Simulation summary

| crystal | space group | theory | remark | calculated energy gap [eV] | measured |
|---|---|---|---|---|---|
| Pt3Rh | P4/mmm, no. 123 | SCAN+rVV10 | - | 0.00 | - |
| Bi2Ni3 | Ibam, no. 72 | r²SCAN | - | 0.00 | - |
| LiTaO3 | R-3c | HSE | - | 4.82 | LiTaO3 (R3c): band gap 4.7 eV |
| Ag3In2P3O12 | C2/c, no. 15 | HSE | - | 2.99 | - |
| NpHoK2O6 | Fm-3m, no. 225 | r²SCAN | 4f levels left out | 1.40 | - |
| C10H15CuN3O4 | P-1, no. 2 | r2SCAN+rVV10 | - | 1.55 | - |
| FeLiHP2O7 | P-1, no. 2 | HSE | - | 4.31 | - |
| orthorhombic LaYO3 | Pnma | evGW0@r2SCAN | - | 8.06 | - |